DFT results

## (SCl3)(AsF6) (space group P212121)
hybrid DFT (HSE06) results
calculated least direct gap: 5.23 eV
calculated band gap with spin-orbit coupling: 5.21 eV

## Tl3Br2Cl (space group Immm, no. 71)
r²SCAN+rVV10 results
band centre from the valence band top (filled shells, Cl 3p): -2.40 eV

## ScPaSr2Sb4 (space group P2/m, no. 10)
r²SCAN+rVV10 results
field gradient Vzz (Sc): 0.087 ×10²¹ V/m²
field gradient's asymmetry (Sc): 0.84
quadrupole coupling size (Sc): 0.464 MHz
highest NQR line (Sc): 0.092 MHz

## Ge2Ga2Te5 (space group P-3m1, no. 164), -1% biaxial strain in the (0001) plane
rev-vdW-DF2 results
volume: 26.9 Å³ per atom

## W (110) [Im-3m]/BaHfN2 (001) [P4/nmm]
r²SCAN+rVV10 results
remark: this method failed a lab check: work of separation
work of separation: 0.859 J/m²

## ordered CdSnAs1.5Sb0.5 (space group P1, no. 1)
DFT (PBEsol) results
volume: 29.5 Å³ per atom

## GaN with a B0.7Ge0.3O1.65 overlayer
DFT (r2SCAN) results
remark: a learned potential made the glass
insulator density: 2.295 g/cm³
insulator's optical permittivity: 2.135

## In8RhLa2(001) slab (space group P4/mmm, no. 123), LaIn termination above 2 In
DFT (r2SCAN) results
work function: 3.16 eV